Computed values

## rhombohedral Na<sub>2</sub>TaNbO<sub>6</sub> [R3, no. 146]
MACE-MPA-0+D3(BJ) (machine-learned potential) results
unit cell volume (hexagonal axes): 389.2 Å³
number of formula units Z: 3

## orthorhombic Y<sub>2</sub>RuSi [Amm2, no. 38]
PBEsol results
cell volume V: 169.5 Å³
number of atoms in the cell: 8
volume per atom: 21.18 Å³

## monoclinic Na<sub>4</sub>WO<sub>5</sub> [C2/m, no. 12]
r2SCAN results
cell volume (40 atoms): 474.8 Å³
volume per atom: 11.87 Å³

## cubic HfCu<sub>2</sub>Zn [Fm-3m, no. 225]
r2SCAN results
unit cell volume: 229.0 Å³
number of formula units Z: 4

## orthorhombic TaNiB [Cmcm, no. 63]
MACE-MPA-0 (machine-learned potential) results
cell volume V: 133.5 Å³
number of atoms in the cell: 12
volume per atom: 11.13 Å³

## Y20CoSi11 [Amm2]
r2SCAN results
unit cell volume: 1581 Å³
number of formula units Z: 2

## monoclinic Sc<sub>3</sub>NiBC<sub>3</sub> [Cm, no. 8]
SevenNet-0 (machine-learned potential) results
conventional cell volume: 185.6 Å³
number of atoms in the cell: 16
volume per atom: 11.60 Å³

## CaCo2SiP [I4mm]
HISS results
volume of the conventional unit cell (10 atoms): 137.5 Å³

## trigonal MgZn<sub>3</sub>Se<sub>2</sub>Te<sub>2</sub> [P3m1, no. 156]
PBEsol+U+D3(BJ)+SOC results
volume of the conventional unit cell: 204.0 Å³
number of formula units Z: 1

## trigonal Ti<sub>2</sub>CN<sub>4</sub> [P-3m1, no. 164]
r2SCAN results
volume of the unit cell (7 atoms): 73.66 Å³
volume per atom: 10.52 Å³

## half-Heusler ZrIrAs
r2SCAN+D3(BJ) results
unit cell volume: 226.7 Å³
number of formula units Z: 4
volume per atom: 18.89 Å³

## monoclinic RbTl<sub>4</sub>Br<sub>5</sub> [C2/m, no. 12]
r2SCAN results
cell volume V (40 atoms): 1526 Å³

## Sc4Sb2AsP [P-3m1]
LDA results
unit cell volume (8 atoms): 168.5 Å³

## orthorhombic Ba<sub>2</sub>PdAg [Amm2, no. 38]
r2SCAN results
cell volume: 267.3 Å³
number of atoms in the cell: 8

## Hf2TiPt [P4/mmm]
r2SCAN results
volume of the unit cell: 75.48 Å³
number of atoms in the cell: 4

## trigonal TiW<sub>2</sub>RuN<sub>4</sub> [P-3m1, no. 164]
HSE06 results
unit cell volume: 78.56 Å³
number of formula units Z: 1